Computed values

LaIrGeO in P4/nmm, No. 129 (gap: HSE06) was studied in an index that was given by hand (remark: with an index that was given by hand), where its mask's difference in best focus between two pitches equals 13.6 nm, its thickness for an optical density of 3 at 193 nm equals 62 nm, its contrast of the mask's dense lines equals 99.1 %, its film's refractive index n at 193 nm equals 3.40 and its film's extinction coefficient k at 193 nm equals 1.59. IrAl3 in P63/mmc, No. 194 (gap: HSE06) was studied in an index that was given by hand (remark: with an index that was given by hand), where its mask's difference in best focus between two pitches equals 12.1 nm, its thickness for an optical density of 3 at 193 nm equals 30 nm, its contrast of the mask's dense lines equals 96.4 %, its film's refractive index n at 193 nm equals 5.80 and its film's extinction coefficient k at 193 nm equals 3.00. Hf2IrAl3 in P63/mmc, No. 194 (gap: HSE06) was studied in Meep, on PBEsol, where its mask's difference in best focus between two pitches equals 6.4 nm and its contrast of the mask's dense lines equals 94.9 %.